Calculated properties

| compound | symmetry | theory | remark | net magnetic moment [μB per formula unit] |
|---|---|---|---|---|
| AlRuO4 | P21/c | DFT-r2SCAN | - | 0.00 |
| Hf2ZrVN4 | Cmmm, no. 65 | DFT-r2SCAN | another spin order may be lower | 1.74 |
| Co2NiIn3 | P4/mmm, no. 123 | DFT (LDA) | another spin order may be lower | 0.99 |
| NaHg2InS4 | I-42m, no. 121 | r²SCAN+rVV10 | - | 0.00 |
| CuBC4N4 | F-43m, no. 216 | DFT-r2SCAN | - | 0.00 |
| Sr2GeMnO6 | P-3m1, no. 164 | HSE03 | not the ground state | 3.0 |
| Sr2Cu2CoO2S2 | I4/mmm | r²SCAN+rVV10 | - | 0.00 |
| LaCoNiP2 | I-4m2, no. 119 | DFT-r2SCAN | - | 1.70 |
| Cs4PrSc3P8S28 | C2, no. 5 | HSEsol | 4f moments left out | 0.00 |
| Pt4Ni3Pd3Cu2 | I4/mmm, no. 139 | HISS | doubtful; another spin order may be lower | 5.21 |
| Cd3Se3I4 | Pm | DFT-HSE06 | - | 0.00 |
| MgAu2In | Fm-3m, no. 225 | DFT-r2SCAN | - | 0.00 |
| CuS2O7 | P-1 | mBJ | other calculations of this phase find no net moment | 1.0 |
| Bi(OH)F2 | P1, no. 1 | r²SCAN+rVV10 | - | 0.00 |
| CoPtO3 | C2/m, no. 12 | r²SCAN+U | - | 0.00 |
| Zr8O3N2 | C2/m, no. 12 | DFT-r2SCAN | - | 0.00 |